compound, space group, theory, result
lanthanum oxide, #167, r²SCAN, cell volume V (hexagonal axes) 528.8 Å³; number of atoms in the cell 30; volume per atom 17.63 Å³
Mn7Fe, #225, GGA-PBEsol, cell volume V 329.0 Å³; number of atoms in the cell 32
In6P3As2Sb, #115, PET-OMAD-S (machine-learned potential), cell volume V (12 atoms) 332.8 Å³; volume per atom 27.73 Å³
Ge2S3Te, R-3m, SevenNet-l3i5 (machine-learned potential), "cell volume V (hexagonal axes, 36 atoms) 809.7 Å³; volume per atom 22.49 Å³"